Calculated properties

At the GGA-PBEsol level, YLaSbN₂ in I4mm, tetragonal shows a volume of the conventional unit cell of 204.4 Å³ and a number of formula units Z of 2.
According to GGA-PBE, ordered Mg₀.₅Zn₀.₅O in Pmc2₁, orthorhombic has a volume of the conventional unit cell of 98.18 Å³ and a number of atoms in the cell of 8.
According to r2SCAN+rVV10, SiTeSe in R3̄m, rhombohedral has a volume of the conventional unit cell (hexagonal axes, 18 atoms) of 443.5 Å³ and a volume per atom of 24.64 Å³.
According to GGA-PBEsol, Au2GeTe3 in Imm2 has a volume of the conventional unit cell of 358.1 Å³ and a number of formula units Z of 2.
According to r2SCAN+rVV10, Sr₃Ge₂As₄ in C2/c, monoclinic has a volume of the conventional unit cell (Z = 4) of 976.7 Å³.
At the SevenNet-l3i5 (machine-learned potential) level, Ti3Ge2Si4 in C222 shows a volume of the conventional unit cell of 265.6 Å³ and a number of formula units Z of 2.
According to r²SCAN, Ba4SrH4(CN2)3 in P4/mbm has a volume of the conventional unit cell of 617.0 Å³, a number of atoms in the cell of 36 and a volume per atom of 17.14 Å³.
According to GGA-PBE, NbTaC in P3m1, trigonal has a volume of the conventional unit cell of 42.13 Å³ and a number of atoms in the cell of 3.
According to GGA-PBEsol, NiPtScGe₂ in I4̄m2, tetragonal has a volume of the conventional unit cell (10 atoms) of 159.2 Å³.
At the r²SCAN level, Ra₃Si₂B₆O₁₆ in P1̄, triclinic shows a volume of the conventional unit cell of 324.5 Å³ and a number of formula units Z of 1.
At the r²SCAN level, LaNaTe₂ in R3̄m, rhombohedral shows a volume of the conventional unit cell (hexagonal axes) of 419.0 Å³ and a number of atoms in the cell of 12.
According to EAM (force field), Pb₄Au in Ccce, orthorhombic has a volume of the conventional unit cell (20 atoms) of 596.0 Å³ and a volume per atom of 29.80 Å³.
According to DFT-LDA, CsSbF₄ in C2, monoclinic (remark: doubtful: it relaxed to a cell whose proportions differ from the given one's by over 8%) has a volume of the conventional unit cell of 237.1 Å³ and a number of formula units Z of 2.
At the r²SCAN level, DyIrGe in Pnma shows a volume of the conventional unit cell of 222.5 Å³ and a number of formula units Z of 4.
According to SG4, ZrTaIr2 in Pm has a volume of the conventional unit cell (4 atoms) of 67.80 Å³ and a volume per atom of 16.95 Å³.
At the GGA-PBE level, Sn₃SrBa₂O₉ in Cmmm, orthorhombic shows a volume of the conventional unit cell (30 atoms) of 442.7 Å³.
At the GGA-PBEsol level, Sn₂Zn₂Se₃Te in P4mm, tetragonal shows a volume of the conventional unit cell of 188.6 Å³ and a number of formula units Z of 1.
According to PET-OMat-S+D3(BJ) (machine-learned potential), RbLiSe in P4/nmm has a volume of the conventional unit cell (Z = 2) of 152.7 Å³ and a volume per atom of 25.45 Å³.
At the r2SCAN+D3(BJ) level, C₆H₄F₈N₂O₆ in P1̄, triclinic shows a volume of the conventional unit cell (26 atoms) of 273.4 Å³ and a volume per atom of 10.52 Å³.
According to r2SCAN+rVV10, cubic KBH4 in F-43m has a volume of the conventional unit cell (24 atoms) of 282.7 Å³ and a volume per atom of 11.78 Å³.
At the r²SCAN level, H₄Hg₂N₂BrCl in Pmm2, orthorhombic shows a volume of the conventional unit cell of 161.3 Å³ and a number of atoms in the cell of 10.
According to r²SCAN, fluorite-type Ga₂Pt has a volume of the conventional unit cell (12 atoms) of 209.0 Å³.
According to rev-vdW-DF2, Al₃N₂As in P3m1, trigonal has a volume of the conventional unit cell of 83.58 Å³ and a number of atoms in the cell of 6.
According to r2SCAN+rVV10, TlSbTe₂ in P2₁/c, monoclinic has a volume of the conventional unit cell of 1088 Å³ and a number of atoms in the cell of 32.